V2O5 (P4/nmm) by r2SCAN+U -> crystal density 3.36 g/cm³ [experiment: V2O5 (Pmmn): density = 3.36 g/cm³ (293 K)]